DFT results

| formula | symmetry | method | remark | result |
|---|---|---|---|---|
| In2 Ir1 Pt2 Sc5 | #127 | r²SCAN | - | cell volume (20 atoms) 410.0 Å³; volume per atom 20.50 Å³ |
| La5 P4 Sb1 | #71 | r²SCAN | - | cell volume 586.7 Å³; number of formula units Z 2 |
| Cu2 Li1 Pd2 | #38 | r²SCAN | - | cell volume (20 atoms) 256.0 Å³; volume per atom 12.80 Å³ |
| Hg2WO4 (mercurous tungstate) | #13 | r2SCAN+rVV10 | - | cell volume 227.9 Å³; number of formula units Z 2 |
| S1 Se3 V4 | #187 | r²SCAN | - | cell volume 142.2 Å³; number of formula units Z 1; volume per atom 17.77 Å³ |
| Au2 In1 O4 Sb1 | #10 | SevenNet-0 (machine-learned potential) | - | cell volume (Z = 1) 130.6 Å³; volume per atom 16.32 Å³ |
| As1 In2 S6 Sb1 Se2 | #1 | HSE06 | - | cell volume (Z = 1) 352.1 Å³ |
| Ba6 Cd2 In1 | #69 | r²SCAN | - | cell volume (36 atoms) 1716 Å³ |
| tetragonal zircon BiVO4 | I41/amd | GGA-PBEsol | - | cell volume 341.7 Å³; number of atoms in the cell 24 |
| Au4 Mg5 Ni1 | #123 | r²SCAN | - | cell volume 167.5 Å³; number of atoms in the cell 10 |
| Cu1 In1 Mg1 S4 Zn1 | #82 | r²SCAN | - | cell volume (Z = 2) 338.3 Å³ |
| Li1 Mg9 N20 Zr10 | #82 | r²SCAN | - | cell volume (Z = 2) 915.2 Å³ |
| Al5 Ni4 Ta1 | #123 | PET-OMat-S (machine-learned potential) | - | cell volume (Z = 1) 129.5 Å³ |
| Cs2 F4 Zn1 | #139 | r2SCAN+D4+SOC | - | cell volume (14 atoms) 261.6 Å³ |
| Mo2 S3 Sn2 Te5 | #6 | r2SCAN+D3(BJ) | - | cell volume (12 atoms) 315.6 Å³; volume per atom 26.30 Å³ |
| Ba2 O15 P5 Rb1 | #7 | optB88-vdW | - | cell volume (46 atoms) 693.2 Å³ |
| Ba3Sn2Te2 | R-3m | vdW-DF3-opt2 | - | cell volume (hexagonal axes) 820.0 Å³; number of formula units Z 3 |
| Cr3 Rh7 | #12 | GGA-PBEsol | not the ground state | cell volume (20 atoms) 260.0 Å³ |
| Co10 Ir1 Ni1 | #156 | PET-OMat-S (machine-learned potential) | - | cell volume (12 atoms) 135.5 Å³; volume per atom 11.29 Å³ |
| Ca2Pb (dicalcium plumbide) | #62 | LDA | doubtful: it relaxed to a cell whose proportions differ from the given one's by over 8% | cell volume 353.9 Å³; number of atoms in the cell 12 |
| As1 Ge2 Th2 | #139 | r2SCAN+rVV10 | - | cell volume 493.8 Å³; number of formula units Z 4 |
| F6 Sr1 Th1 | #148 | r2SCAN0 | - | cell volume (hexagonal axes, Z = 3) 601.5 Å³ |
| Ge1 Mn2 Si1 Y1 | #107 | r²SCAN | - | cell volume (10 atoms) 174.0 Å³ |
| Hf2 K1 N5 Zr2 | #166 | r2SCAN+rVV10 | - | cell volume (hexagonal axes, 30 atoms) 390.9 Å³ |
| As1 Mo2 P2 | #8 | GGA-PBEsol | - | cell volume 319.1 Å³; number of atoms in the cell 20; volume per atom 15.96 Å³ |
| cubic Li3Bi | Fm-3m | MACE-MPA-0 (machine-learned potential) | - | cell volume 303.9 Å³; number of formula units Z 4 |
| As4 Cr1 La2 Ni3 | #115 | r²SCAN | - | cell volume 177.4 Å³; number of formula units Z 1 |
| Be4SeS3 | P-43m | GGA-PBE | - | cell volume 122.0 Å³; number of atoms in the cell 8 |
| Zn3PI3 | Pm | LDA | - | cell volume (Z = 1) 197.0 Å³ |
| Bi1 La1 Rb2 Te4 | #10 | HSE06 | - | cell volume 321.3 Å³; number of formula units Z 1 |
| B2 C1 S1 | #160 | PET-OMAD-S (machine-learned potential) | - | cell volume (hexagonal axes) 106.1 Å³; number of atoms in the cell 12 |
| antiperovskite Ca3SnO | Pm-3m | r²SCAN | - | cell volume 111.6 Å³; number of atoms in the cell 5 |